compound	space group	method	formation energy [eV per atom]
La2AcIn	P4/mmm	r²SCAN+rVV10	-0.3